Computed values

Crystal & Symmetry & Case & Functional & Result \\
\hline
TiBi₂SrO₆ & R3 & under an applied pressure of 6 GPa & HSE06+BSE & lowest direct exciton binding energy 0.423 eV; energy of the first bright exciton 3.656 eV; n at 589 nm including e–h interaction 2.672 \\
NiSrGeSi₂ & I4mm & - & r²SCAN & σ_abs/V for a small spherical nanoparticle in water at λ = 400–700 nm 13 μm²/μm³; σ_abs/V for a small spherical nanoparticle in water at λ = 700–1350 nm 5.7 μm²/μm³ \\
Pd₅ScLaSi₂ & P4/mmm & - & r²SCAN & La 5d PDOS at E_F (states/eV/La atom) 0.20; La 4f PDOS at E_F (states/eV/La atom) 0.034; Sc 3d PDOS at E_F (states/eV/Sc atom) 0.81; Pd 4d PDOS at E_F (states/eV/Pd atom) 0.16; Si 3p PDOS at E_F (states/eV/Si atom) 0.36 \\
PuAuTlTe₃ & Cmcm & - & r2SCAN+rVV10 & conduction-band effective mass 11.00 m_0 \\
AmKRb₂Cl₆ & R-3m & - & r2SCAN+rVV10 shifted to the HSE06 gap & static index of refraction (electronic only) 1.54; high-frequency dielectric constant 2.37; index of refraction at 589 nm 1.56; birefringence Δn at long wavelengths 0.009; optical birefringence at 589 nm 0.010; Abbe number (ν_d) 49 \\
Ir₅Rh₂Mn & I4/mmm & - & r2SCAN + spin-orbit coupling & anisotropy constant K -9.89 MJ/m³; magnetocrystalline anisotropy energy -6.9 meV per magnetic atom; magnetization due to electron spin 0.22 T \\
SnYCsI₆ & P312 & - & r2SCAN+rVV10 shifted to the HSE06 gap & photon energy at which the direct absorption coefficient reaches 1 μm⁻¹ 3.43 eV; computed optical absorption onset relative to E_g 0.00 eV; photon energy at which the direct absorption coefficient reaches 10 μm⁻¹ 3.50 eV; direct absorption coefficient at 589 nm 0.00 per μm; η_max of an ideal 0.5 μm thick solar cell (direct transitions only) 1.5 % \\
ilmenite-type ZnSnO3 & R-3 & - & r²SCAN & fixed-lattice dE_CBM/dT at 300 K -0.21 meV/K; conduction band edge shift due to zero-point motion in a fixed cell -116 meV; conduction band edge shift at 300 K (fixed lattice) -149 meV \\
AlAgGeO₄ & I-4 & ε_biax = -2.4% in the (001) plane & HSE06 & computed lowest direct bandgap 2.376 eV \\
SnYNaCl₆ & P-31c & - & r2SCAN+rVV10 & E_hull 31 meV/atom; cohesive energy per atom 3.93 eV atom⁻¹; density 2.97 g/cc; formation energy per atom including spin-orbit coupling -2.053 eV atom⁻¹ \\
PdNTe & P21/c & - & HSE06 & computed E_g (with SOC) 0.00 eV \\
Fe3Pt2Ni & P4/mmm & (110) surface, 7.5 Å film & LDA & N(E) within ~0.2 eV of E_F 1.080 states/eV per atom; spin polarisation near the Fermi level -60.23 %; largest atomic spin magnetic moment 3.067 μB \\